Ti4ON3 [Pm-3m] (T = 600 K) was studied in r²SCAN, where its frequency below which heat is carried (50%) equals 130 cm-1 and its frequency below which heat is carried (90%) equals 201 cm-1.
AlMg2Sc [Pmmm] was studied in r²SCAN (remark: metallic, and in good metals electrons carry most of the heat), where its bulk over shear modulus equals 1.74, its longitudinal sound speed equals 6.54 km/s, its transverse sound speed equals 3.73 km/s, its mean sound speed equals 4.14 km/s, its Debye temperature equals 451 K and its minimum lattice thermal conductivity equals 1.0 W/(m K).
Within r2SCAN+rVV10, Tl2RbCs3Br6 [C2/m] is found to have a field gradient Vzz (Rb) of 1.78 ×10²¹ V/m², a field gradient's asymmetry (Rb) of 0.02, a quadrupole coupling size (Rb) of 5.75 MHz, a highest NQR line (Rb) of 2.88 MHz, a field gradient Vzz (Tl) of 1.97 ×10²¹ V/m² and a field gradient's asymmetry (Tl) of 0.03.
SnHfMn2O6 [R3] was studied in r2SCAN+U, where its log moment slope with log volume equals 0.09 and its hydrostatic bulk modulus equals 183 GPa.
Mg2Ir3Si [Cmmm] was studied in r²SCAN, where its shear modulus equals 113 GPa, its Young's modulus equals 283 GPa, its Poisson ratio equals 0.25, its density equals 13 g/cm³, its hydrostatic bulk modulus equals 190 GPa and its universal anisotropy index equals 0.09.
Within r2SCAN+U, CoTiO3 [R-3] (at 300 K) is found to have a frequency below which heat is carried in 100 nm grains (50%) of 107 cm-1 and a frequency below which heat is carried in 100 nm grains (90%) of 265 cm-1.
ordered Ga0.5Al0.5O [R-3m] (T = 300 K) was studied in r²SCAN (remark: These force constants put the top of the spectrum at 736 cm⁻¹, where frozen waves give 822, so the fit is doubtful), where its lattice thermal conductivity (a) equals 46 W/(m K), its lattice thermal conductivity (b) equals 46 W/(m K) and its lattice thermal conductivity (c) equals 22 W/(m K).
Within r2SCAN + spin-orbit coupling, PbFCl-type LaSF is found to have a undoped conductivity over relaxation time (900 K) of 7.4e-05 ×10¹⁸ per Ω m s.
Within r²SCAN, Al2Ti6O [Fm-3m] is found to have a net moment of 0.0 μB per atom.
Within r²SCAN, AlSr2 [I4/mmm] is found to have an energy of formation of -0.1 eV per atom.
Bi2RhCa [P4/nmm] was studied in r2SCAN+rVV10, where its log moment slope with log volume equals 2.40 and its hydrostatic bulk modulus equals 51.7 GPa.
Within r²SCAN, PdPtZn2 [P4/mmm] (remark: the crystal is unstable) is found to have an energy to give off solid Zn of 0.97 eV per Zn atom.
Pt4MoNb [Pmmm] was studied in DFT-LDA, where its density of states within about 0.4 eV of the Fermi level equals 0.599 states/eV per atom.
Within GGA-PBEsol, the (01-11) face of TiZnN2 [P3m1] (remark: may be polar) is found to have a surface energy of 1.3 J/m².
Within r²SCAN, ordered MgGa0.5Al0.5 [P4/mmm] is found to have a resistivity times mean free path along worst axis of 8.85 ×10⁻¹⁶ Ω m².
Within r2SCAN with HSE06 band edges, an O-on-F antisite (OF) in Mg2SeO3F2 [Pnma] is found to have a unpaired electrons (charge +1) of 0.00, a unpaired electrons (charge 0) of 1 and a unpaired electrons (charge -1) of 0.00.